Q: What does PET-OMat-S (machine-learned potential) give for Sn2InTaO6 (space group P4/mmm)?
A: The unit cell volume is 140.5 Å³ and the number of atoms in the cell is 10.

Task: estimate the r2SCAN result for SrMg4Cu (space group Pmma).
Answer: unit cell volume 296.0 Å³, number of formula units Z 2 and volume per atom 24.67 Å³

Q: What does PBEsol give for FeCdSi5 (space group Ama2)?
A: The unit cell volume (Z = 4) is 426.9 Å³.

Q: What does PET-OMat-S (machine-learned potential) give for Ga3Pb (space group Pm-3m)?
A: The unit cell volume is 91.61 Å³, the number of atoms in the cell is 4 and the volume per atom is 22.90 Å³.

Q: What does PET-MAD-S 1.6 (machine-learned potential) give for ZrPtSi (space group P6_3mc)?
A: The unit cell volume (Z = 2) is 102.3 Å³.

Task: estimate the r2SCAN+rVV10 result for Fe3GaTe2 (space group P63/mmc).
Answer: unit cell volume 237.0 Å³ and number of atoms in the cell 12

Task: estimate the PBE0 result for Na2Ca11Mg21Ga2O36 (space group P-3m1).
Answer: unit cell volume 772.6 Å³ and number of atoms in the cell 72

Q: What does r2SCAN give for Ti4Mo2C3S3 (space group C2/c)?
A: The unit cell volume is 604.8 Å³ and the number of atoms in the cell is 48.

Task: estimate the PBEsol result for InAlPSb (space group P-4m2).
Answer: unit cell volume (8 atoms) 216.2 Å³

Task: estimate the HSEsol result for dititanium nitride (space group Pmmn).
Answer: unit cell volume 72.25 Å³ and number of atoms in the cell 6

Q: What does r2SCAN give for Zr2Mn4P3 (space group P-62m)?
A: The unit cell volume (Z = 4) is 501.1 Å³ and the volume per atom is 13.92 Å³.

Task: estimate the vdW-DF2 result for Sr2Ru4SiGe3 (space group Amm2).
Answer: unit cell volume 420.3 Å³ and number of formula units Z 2

Q: What does r2SCAN give for Ca3Au4Al4 (space group I-43m)?
A: The unit cell volume (22 atoms) is 483.6 Å³.

Q: What does r2SCAN give for Mg4Te3Se (space group P63mc)?
A: The unit cell volume is 507.1 Å³ and the number of formula units Z is 2.

Q: What does PBEsol give for Co6Ir2Ga7Al2 (space group P-3m1)?
A: The unit cell volume (Z = 1) is 215.1 Å³.

Task: estimate the PBE result for sphalerite-type cadmium telluride.
Answer: unit cell volume (Z = 4) 290.3 Å³

Task: estimate the vdW-DF-cx result for Pb2FeSe2Te (space group P3m1).
Answer: unit cell volume 158.4 Å³ and number of atoms in the cell 6

Q: What does LDA give for Sr2MgAu (space group R3m)?
A: The unit cell volume (hexagonal axes) is 412.2 Å³ and the number of atoms in the cell is 12.

Task: estimate the r2SCAN result for Pb2GaOsO6 (space group C2/m).
Answer: unit cell volume 244.4 Å³, number of atoms in the cell 20 and volume per atom 12.22 Å³

Q: What does PBE give for InGa4Sb5 (space group R3m)?
A: The unit cell volume (hexagonal axes, 30 atoms) is 938.6 Å³ and the volume per atom is 31.29 Å³.

Task: estimate the PET-OMAD-S (machine-learned potential) result for YTaO4 (space group P-4m2).
Answer: unit cell volume (6 atoms) 67.11 Å³

Task: estimate the r2SCAN result for RhCu (space group P4/nmm).
Answer: unit cell volume (4 atoms) 51.06 Å³

Task: estimate the r2SCAN-L result for Ti3GeC2 (space group P6_3/mmc).
Answer: unit cell volume 147.4 Å³, number of formula units Z 2 and volume per atom 12.28 Å³

Q: What does r2SCAN+rVV10 give for Cu2IBr (space group I-42d)?
A: The unit cell volume is 390.6 Å³ and the number of formula units Z is 4.